Simulation summary

* cubic Si(100)/cubic InAs(100) interface: r²SCAN+rVV10 with HSE06 band edges conduction offset (film less substrate) 0.818 eV